DFT results

| Formula | Space group | Theory | Result |
|---|---|---|---|
| SbFeO$_3$ | R3m | PBE | cell volume V (hexagonal axes, 15 atoms) 202.1 Å³ |
| InGa5Al2P6Sb2 | Pm | PBEsol | cell volume 364.2 Å³; number of atoms in the cell 16; volume per atom 22.76 Å³ |
| Ca$_2$BiMnTe$_4$ | Imma | r²SCAN | unit cell volume (32 atoms) 1002 Å³ |
| MgAgGaSe$_3$ | Cm | PET-MAD-S 1.6 (machine-learned potential) | unit cell volume 305.1 Å³; number of atoms in the cell 12 |
| AlScIn$_2$N$_4$ | R$\bar{3}$m | r²SCAN | unit-cell volume (hexagonal axes, 24 atoms) 270.8 Å³ |
| TiNi6Si4 | P-6m2 | PBEsol | cell volume 128.3 Å³; number of formula units Z 1; volume per atom 11.66 Å³ |
| Pt$_2$TeSe$_6$ | P$\bar{3}$1m | AM05 | cell volume V (9 atoms) 197.2 Å³ |
| IrPt | P$\bar{6}$m2 | PBEsol | cell volume V 29.23 Å³; number of formula units Z 1 |